DFT results

compound & symmetry & system & functional & remark & result \\
\hline
AgBa$_{2}$LiB$_{2}$S$_{6}$ & #14 & temperature: 300 & r²SCAN & - & lattice thermal conductivity in its best direction at 300 K by the Boltzmann equation in r2SCAN 0.38 W/(m K); mean lattice thermal conductivity with one isotope of each element at 300 K by the Boltzmann equation in r2SCAN 0.35 W/(m K); share of the heat-carrying phonons' scattering that is by four-phonon collisions at 300 K by the Boltzmann equation in r2SCAN 27.5 %; free path beyond which half of the heat is carried at 300 K by the Boltzmann equation in r2SCAN 3.0 nm; lattice thermal conductivity along a at 300 K by the Boltzmann equation in r2SCAN 0.29 W/(m K); lattice thermal conductivity along b at 300 K by the Boltzmann equation in r2SCAN 0.38 W/(m K) \\
GaAlP2 & I-42d & temperature: 300, grain: 20 & r²SCAN & - & lattice thermal conductivity in its best direction at 300 K by the Boltzmann equation in r2SCAN 46.58 W/(m K); mean lattice thermal conductivity with one isotope of each element at 300 K by the Boltzmann equation in r2SCAN 46.54 W/(m K); share of the heat-carrying phonons' scattering that is by four-phonon collisions at 300 K by the Boltzmann equation in r2SCAN 5.7 %; free path beyond which half of the heat is carried at 300 K by the Boltzmann equation in r2SCAN 835.6 nm; lattice thermal conductivity along a at 300 K by the Boltzmann equation in r2SCAN 45.19 W/(m K); lattice thermal conductivity along b at 300 K by the Boltzmann equation in r2SCAN 45.19 W/(m K) \\
MgGeTeO$_{6}$ & #163 & - & r²SCAN & - & lattice thermal conductivity in its best direction at 300 K by the Boltzmann equation in r2SCAN 14.66 W/(m K) \\
MnPo & #216 & temperature: 300 & r2SCAN+rVV10 & without scattering by spins & lattice thermal conductivity in its best direction at 300 K by the Boltzmann equation in r2SCAN 4.23 W/(m K); mean lattice thermal conductivity with one isotope of each element at 300 K by the Boltzmann equation in r2SCAN 4.23 W/(m K); lattice thermal conductivity along a at 300 K by the Boltzmann equation in r2SCAN 4.23 W/(m K); lattice thermal conductivity along b at 300 K by the Boltzmann equation in r2SCAN 4.23 W/(m K); lattice thermal conductivity along c at 300 K by the Boltzmann equation in r2SCAN 4.23 W/(m K) \\
Zn$_{2}$Si$_{2}$BiAs$_{3}$ & #5 & - & r²SCAN & - & lattice thermal conductivity in its best direction at 300 K by the Boltzmann equation in r2SCAN 11.39 W/(m K) \\
ordered W$_{0.75}$Mo$_{0.25}$S$_{2}$ & #187 & - & r2SCAN+rVV10 & - & lattice thermal conductivity in its best direction at 300 K by the Boltzmann equation in r2SCAN 184.19 W/(m K) \\
GaAlSb2 & I-42d & temperature: 300 & r2SCAN+rVV10 & - & lattice thermal conductivity in its best direction at 300 K by the Boltzmann equation in r2SCAN 42.80 W/(m K); mean lattice thermal conductivity with one isotope of each element at 300 K by the Boltzmann equation in r2SCAN 42.69 W/(m K); share of the heat-carrying phonons' scattering that is by four-phonon collisions at 300 K by the Boltzmann equation in r2SCAN 18.1 %; free path beyond which half of the heat is carried at 300 K by the Boltzmann equation in r2SCAN 1267.5 nm; lattice thermal conductivity along a at 300 K by the Boltzmann equation in r2SCAN 42.80 W/(m K); lattice thermal conductivity along b at 300 K by the Boltzmann equation in r2SCAN 42.80 W/(m K) \\
Y$_{6}$TeO$_{12}$ & #148 & temperature: 300 & r²SCAN & - & lattice thermal conductivity in its best direction at 300 K by the Boltzmann equation in r2SCAN 7.61 W/(m K); mean lattice thermal conductivity with one isotope of each element at 300 K by the Boltzmann equation in r2SCAN 6.43 W/(m K); share of the heat-carrying phonons' scattering that is by four-phonon collisions at 300 K by the Boltzmann equation in r2SCAN 5.7 %; free path beyond which half of the heat is carried at 300 K by the Boltzmann equation in r2SCAN 49.7 nm; lattice thermal conductivity along a at 300 K by the Boltzmann equation in r2SCAN 5.83 W/(m K); lattice thermal conductivity along b at 300 K by the Boltzmann equation in r2SCAN 5.83 W/(m K) \\